Calculated properties

HSE06 hybrid DFT gives Rb2Ra2S2O (Cm) a computed band-gap energy of 2.07 eV. r2SCAN meta-GGA gives LiSr3AuO6 (R-3c) a pressure coefficient of the band gap dE_g/dP of 17.1 meV/GPa, a computed volume deformation potential of the band gap aV of -1.74 eV, a computed derivative of the smallest direct gap with respect to ln V of -1.38 eV and a bulk modulus of elasticity of 102 GPa. r2SCAN meta-GGA gives Sr2FeH6 (Fm-3m) a max. phonon frequency of 1668 cm^-1, a ⟨ωph⟩ of 770 cm^-1, an equivalent Debye temperature for the first phonon frequency moment of 1477 K, a largest frequency gap in the phonon band structure of 496 cm^-1, a phonon zero-point energy EZP of 143.2 meV atom⁻¹ and a cV(298 K) of 0.439 kJ/(kg K). diffusion Monte Carlo on cohesion (with LDA's fixed nodes) predicts that SrP (P-62m) has a DMC atomization energy per atom of 3.66 eV/atom. r2SCAN meta-GGA gives Ti3C (Immm) an unscreened Drude plasma frequency ħω_p of 3.50 eV, a smallest principal value of unscreened ħω_p of 3.03 eV, a solar absorptance of an opaque sample of 48 %, a light transmittance τv of a 10 nm layer of 27 % and a mean imaginary part of the interband dielectric function from 800 to 2500 nm of 25. r2SCAN meta-GGA gives Y2Al (P63/mmc) (remark: the magnetic order is undecided) a net spin moment of 0.24 Bohr magnetons per atom. HSE06 hybrid DFT gives the point defect N_O in MgZnO2 (P3m1) (1a site at (0, 0, 0.61)) a (+/0) level relative to the valence band maximum of 0.50 eV, a donor ionization energy (+/0) of 3.03 eV, an acceptor ionization energy (0/−) of 2.00 eV and a (0/−) level's depth below the conduction band minimum of 1.54 eV. r2SCAN+rVV10 gives MnPdTe4 (C2/m) a net spin moment of 0.00 Bohr magnetons per atom. r2SCAN meta-GGA predicts that Sc4Pt2Cu3 (P-3m1) has a B0 of 105 GPa. r2SCAN+U predicts that FeCrV4O12 (C2) has a net spin moment of 0.00 Bohr magnetons per atom. r2SCAN meta-GGA gives HfPt5As (P4/mmm) a volume-normalized absorption cross section of a small nanosphere in water (400–700 nm) of 8.9 μm²/μm³ and a volume-normalized absorption cross section of a small nanosphere in water (700–1350 nm) of 3.9 μm²/μm³. r2SCAN+rVV10 predicts that amorphous Si93La7 oxide (remark: a learned potential made the glass; the cells have voids; this method failed its lab check; its conductivities tend to be low) has a κ at 300 K in the Allen-Feldman model of 0.865 W m⁻¹ K⁻¹ and a thermal diffusivity α at 300 K of 0.526 mm²/s.